Simulation summary

* W2Ta3Ni (Cm): DFT-r2SCAN mean Ta-site bond distance (CN = 12) 2.894 Å